Calculated properties

| compound | symmetry | method | result |
|---|---|---|---|
| CoGeS₄ | C2/m | r2SCAN+rVV10 | magnetic moment 0.0 μB/atom |
| Ti₂MnSi₂ | Immm | r²SCAN | computed band gap 0.0 eV |